Simulation summary

Task: estimate the PET-OMat-S (machine-learned potential) result for C2GeRe4SnY2 (#38).
Answer: volume of the unit cell 344.7 Å³, number of atoms in the cell 20 and volume per atom 17.23 Å³

Q: What does r2SCAN give for Ca4GeIr4Si3 (#146)?
A: The cell volume (hexagonal axes) is 768.4 Å³, the number of formula units Z is 3 and the volume per atom is 21.34 Å³.

Q: What does r²SCAN+rVV10 give for BaNiTe2 (#129)?
A: The volume of the unit cell is 231.3 Å³ and the number of atoms in the cell is 8.

Q: What does PET-OMAD-S (machine-learned potential) give for Mo2S4Ti (#12)?
A: The volume of the conventional unit cell (Z = 2) is 221.9 Å³ and the volume per atom is 15.85 Å³.

Q: What does r²SCAN+rVV10 give for H2KN3O9 (#1)?
A: The conventional cell volume is 362.1 Å³ and the number of formula units Z is 2.

Task: estimate the PBE result for AlCu2GaO4 (#12).
Answer: unit-cell volume 173.6 Å³, number of formula units Z 2 and volume per atom 10.85 Å³

Task: estimate the SCAN result for Ce2O3 (P-3m1).
Answer: volume of the conventional unit cell (5 atoms) 77.95 Å³

Q: What does r²SCAN+rVV10 give for La6Ir2AuTe3 (C2/m)?
A: The volume of the unit cell is 738.7 Å³, the number of formula units Z is 2 and the volume per atom is 30.78 Å³.

Task: estimate the r²SCAN+rVV10 result for Ba2O7Ra2 (#12).
Answer: cell volume V (Z = 2) 399.5 Å³

Task: estimate the PBE result for DyGe6Mn6 (#191).
Answer: cell volume V 189.4 Å³ and number of atoms in the cell 13

Q: What does PET-OMat-S (machine-learned potential) give for BrCd2Sb (#166)?
A: The cell volume V (hexagonal axes, Z = 3) is 351.3 Å³ and the volume per atom is 29.27 Å³.

Task: estimate the r2SCAN result for HgLi2MgN2 (#160).
Answer: cell volume (hexagonal axes) 210.4 Å³ and number of atoms in the cell 18

Q: What does PBEsol give for PtY2Zn (#225)?
A: The unit-cell volume (16 atoms) is 336.8 Å³.

Q: What does revTPSS give for BiSbSe3 (#9)?
A: The cell volume is 549.2 Å³ and the number of atoms in the cell is 20.

Task: estimate the HSE06 result for AlAsO3 (#148).
Answer: volume of the conventional unit cell (hexagonal axes) 435.0 Å³ and number of atoms in the cell 30

Task: estimate the rev-vdW-DF2 result for GeH2Se (#8).
Answer: cell volume V (8 atoms) 175.3 Å³ and volume per atom 21.91 Å³

Q: What does PBE give for AlIr2LaSi (#107)?
A: The cell volume V (10 atoms) is 184.7 Å³.

Q: What does PBEsol give for Sc2AgC (R-3m)?
A: The volume of the conventional unit cell (hexagonal axes) is 199.4 Å³ and the number of formula units Z is 3.

Task: estimate the PBEsol result for Lu3Ni4Sb4Y (#215).
Answer: unit cell volume (Z = 1) 238.5 Å³

Task: estimate the LDA result for Cd2SeTe (#115).
Answer: unit cell volume (4 atoms) 121.8 Å³

Task: estimate the GFN1-xTB (tight binding) result for AlAsGa2P2 (#44).
Answer: volume of the conventional unit cell 268.0 Å³ and number of atoms in the cell 12

Task: estimate the optPBE-vdW result for MgSiSr (#62).
Answer: conventional cell volume 305.9 Å³ and number of formula units Z 4

Task: estimate the CHGNet 0.3.0 (machine-learned potential) result for cubic CaO3Ru.
Answer: unit cell volume (Z = 1) 60.83 Å³

Q: What does SCAN give for CuHfNb (#129)?
A: The volume of the conventional unit cell is 101.1 Å³, the number of formula units Z is 2 and the volume per atom is 16.86 Å³.